Calculated properties

Formula	Space group	Case	Functional	Electron drift mobility in the photodiode [cm² V⁻¹ s⁻¹]	Photodiode hole mobility μh [cm² V⁻¹ s⁻¹]
scheelite-type YVO4	I41/a	-	AMSET (on r²SCAN's bands)	4.8	5.6
Tl2CeSe3	No. 11	-	AMSET (on r²SCAN's bands)	0.1	10.5
Y3O2NS	P63mc	wavelength: 266, thickness: 1000, diameter: 30, bias: 2, gap: HSE06, bands: semilocal	AMSET (on r²SCAN's bands)	17.7	6.6